Simulation summary

formula	symmetry	case	method	remark	computed band gap [eV]	observed
CdO	R3m	-	CAM-B3LYP	-	3.94	CdO (Fm-3m): optical gap = 2.29 eV (polycrystal, direct, Burstein-shifted, electron concentration 0.9 to 1.6e20 cm-3, photocurrent quantum yield spectra)
monoclinic Ca$_3$RhSn$_3$(001) surface	C2/m	14.2 Å thin film	r²SCAN	-	0.00	-
rhombohedral Sc$_2$Zr$_5$O$_{13}$	R3	-	G0W0 with spin-orbit coupling	-	5.87	-
trigonal TiTaC	P3m1	-	r²SCAN	-	0.00	-
monoclinic ordered In$_{1.5}$Al$_{0.5}$S$_3$	Cm	sheared by +2.4% between the [100] and [010] axes	PBEsol+D3(BJ)	doubtful: the cells may differ in a second way, such as a distortion that only some of them made, so their differences needn't come from the stated change	0.74	-
Nb2NiSeS4	Cmcm	-	r²SCAN+rVV10	-	0.00	-
rhombohedral ScCrO$_3$	R$\bar{3}$	-	HSE06	-	4.79	-
orthorhombic ordered W$_{0.5}$Mo$_{0.5}$Si	Imm2	-	HISS	-	0.00	-
triclinic C$_{18}$H$_{36}$N$_8$O$_8$S$_2$	P$\bar{1}$	-	HSE06	-	4.39	-
rhombohedral ordered Ga$_{0.5}$Al$_{0.5}$F$_3$	R32	-	DD-r²SCANH with spin-orbit coupling	-	12.84	-
cubic Zr$_6$WN$_8$	Fm$\bar{3}$m	-	r²SCAN	-	0.00	-
orthorhombic Sr$_3$As$_4$S$_9$	Pna2$_1$	-	r²SCAN	-	1.68	-
tetragonal AgNa2AsTe4	I-4	-	HSE06	-	1.11	-
NaIF6	R-3	-	HSE06	doubtful: it relaxed to a cell whose proportions differ from the given one's by over 8%	5.40	-
tetragonal Ti$_2$C	P4$_2$/mnm	in the Zr$_2$C lattice	HSE06	-	0.00	-
rhombohedral SrZn(CO$_3$)$_2$	R$\bar{3}$	-	HSE06	-	6.09	-
orthorhombic Eu$_2$YTaO$_7$	Cmcm	-	HSE06	-	3.16	-
CsCd3Br7	C2/m	-	HSE06	-	3.03	-
monoclinic PdAsO$_4$	C2/c	-	HSE06	-	1.63	-
hexagonal TaS$_2$	P6$_3$/mmc	-	r²SCAN	-	0.00	-
cubic Ti$_3$Cu	Fm$\bar{3}$m	in the Ti$_3$Ir lattice	HSE06	-	0.00	-
orthorhombic BaY$_5$Zn$_6$	Cmmm	-	r²SCAN	-	0.00	-
trigonal Y$_3$P$_2$Bi	P$\bar{3}$m1	P = 1 GPa	PBEsol	-	0.00	-
monoclinic Sm(OH)$_2$F	P2$_1$/m	-	HSE06	4f levels left out	6.37	-